OFR2 predicts that SrPd2As2 [I4/mmm] has a volume of the unit cell of 195.8 Å³ and a number of formula units Z of 2.

r2SCAN predicts that Ti6IrGa [Pm-3] has a cell volume (8 atoms) of 127.7 Å³ and a volume per atom of 15.96 Å³.

PBE gives ZrNbC2 [No. 166] a conventional cell volume (hexagonal axes) of 145.0 Å³ and a number of formula units Z of 3.

r²SCAN+SOC predicts that Ca3BeGe6 [No. 6] has a unit cell volume (10 atoms) of 225.6 Å³.